Computed values

* ZnAg<sub>2</sub>GeS<sub>2</sub>Se<sub>2</sub> (Fmm2): DFT-LDA unit cell volume 699.8 Å³, number of atoms in the cell 32
* MgRhSi<sub>2</sub> (P2<sub>1</sub>/m): DFT (PBEsol) unit cell volume 126.8 Å³, number of atoms in the cell 8
* BiScS<sub>3</sub> (R3c): r2SCAN meta-GGA unit cell volume (hexagonal axes) 720.3 Å³, number of atoms in the cell 30, volume per atom 24.01 Å³
* La<sub>2</sub>GdAuO<sub>6</sub> (P-1): r2SCAN meta-GGA unit cell volume 154.0 Å³, number of formula units Z 1